Computed values

Q: What does r2SCAN+rVV10 give for a BaMoO₃(100)/Ba₂SnO₄(001) junction (remark: this method failed a lab check: work of separation)?
A: The work of separation is 2.86 J/m².

Task: estimate the r2SCAN+rVV10 result for an Ag(111)/NaTmS₂(0001) junction (remark: this method failed a lab check: work of separation).
Answer: work of separation 0.424 J/m²

Task: estimate the r2SCAN+rVV10 result for a Rh(111)/Sc₂C(0001) junction.
Answer: work of separation 4.68 J/m², shortest distance across 2.46 Å and contact potential 0.917 eV

Q: What does r2SCAN+rVV10 give for a GeSb₂Te₄(0001)/La₂Zr₂O₇(110) junction?
A: The work of separation is 0.263 J/m², the shortest distance across is 3.22 Å and the interface dipole is 0.0110 eV.

Q: What does r2SCAN+rVV10 give for a Ti₂GaC(10-10)/Cu(110) junction, lattice match 4?
A: The work of separation is 2.09 J/m², the shortest distance across is 2.24 Å and the contact potential is -0.497 eV.

Q: What does r2SCAN+rVV10 give for a ZnSiN₂(010)/NiWO₄(120) junction?
A: The work of separation is 1.60 J/m², the shortest distance across is 1.69 Å and the interface dipole is 0.52 eV.

Q: What does r2SCAN+rVV10 give for a LaBi(100)/HfSiO₄(110) junction (remark: this method failed a lab check: work of separation)?
A: The work of separation is 0.618 J/m².

Q: What does r2SCAN+rVV10 give for Al(111) on an AlF₃(10−10) (rhombohedral trifluoride type) substrate (remark: this method failed a lab check: a work of adhesion's change between two substrates)?
A: The work of separation is 0.16 J/m², the work of adhesion (at most twice the metal's surface energy) is 0.16 J/m² and the contact angle is 148 degrees.

Q: What does r2SCAN+rVV10 give for Pm-3n Nb3Pt(100) on I41/amd Mg2NF(101) (remark: this method failed a lab check: work of separation)?
A: The work of separation is 1.86 J/m².

Q: What does r2SCAN+rVV10 give for a CaO(100)/RbYS₂(0001) junction?
A: The work of separation is 0.194 J/m², the shortest distance across is 2.93 Å and the interface dipole is 0.263 eV.

Task: estimate the r2SCAN+rVV10 result for an YOF(0001)/NaYS₂(0001) junction.
Answer: work of separation 0.598 J/m², shortest distance across 2.50 Å and interface dipole 1.55 eV

Task: estimate the r2SCAN+rVV10 result for a CuAl₂(110)/hexagonal C(0001) junction.
Answer: work of separation 0.398 J/m², shortest distance across 3.20 Å and contact potential 0.204 eV

Task: estimate the r2SCAN+rVV10 result for a Ru₅Si₃(010)/Sr₂TiO₄(001) junction (remark: this method failed a lab check: work of separation).
Answer: work of separation 1.75 J/m²

Q: What does r2SCAN+rVV10 give for a KNdTe₂(0001)/ScTaO₄(010) junction?
A: The work of separation is 0.269 J/m², the shortest distance across is 2.78 Å and the interface dipole is -0.676 eV.

Q: What does r2SCAN+rVV10 give for a BaWO₄(001)/BaZnF₄(010) junction?
A: The work of separation is 0.513 J/m², the shortest distance across is 2.60 Å and the interface dipole is 0.269 eV.

Task: estimate the r2SCAN+rVV10 result for Pnma YScO3(001) on R-3m CaCN2(11-20).
Answer: work of separation 1.47 J/m², shortest distance across 2.15 Å and interface dipole 0.985 eV

Q: What does r2SCAN+rVV10 give for P6/mmm VB2(10-11) on Pm-3m SrTl(110)?
A: The work of separation is 1.84 J/m², the shortest distance across is 2.64 Å and the contact potential is 1.58 eV.

Task: estimate the r2SCAN+rVV10 result for a MgBr₂(0001)/ZnO(0001)A junction.
Answer: work of separation 0.533 J/m², shortest distance across 1.94 Å and interface dipole 0.958 eV

Q: What does r2SCAN+rVV10 give for a CuGaS₂(110)/CuAlS₂(110) junction?
A: The work of separation is 1.49 J/m², the shortest distance across is 2.26 Å and the interface dipole is -0.0677 eV.

Task: estimate the r2SCAN+rVV10 result for a ScPd₃(100)/CaSe(100) junction (remark: this method failed a lab check: work of separation).
Answer: work of separation 1.34 J/m²

Task: estimate the r2SCAN+rVV10 result for a TaSb₂(001)/AlAs(100) junction (remark: this method failed a lab check: work of separation).
Answer: work of separation 1.77 J/m²

Task: estimate the r2SCAN+rVV10 result for a Cr₃C₂(101)/tetragonal GeO₂(110) junction (remark: this method failed a lab check: work of separation).
Answer: work of separation 2.18 J/m²

Task: estimate the r2SCAN+rVV10 result for a B₆O(01-12)/Ta₃N₅(110) junction.
Answer: work of separation 2.38 J/m², shortest distance across 1.48 Å and interface dipole 0.707 eV

Task: estimate the r2SCAN+rVV10 result for a CaGeN₂(110)/ZrSe₃(001) junction.
Answer: work of separation 0.387 J/m², shortest distance across 3.09 Å and interface dipole -0.417 eV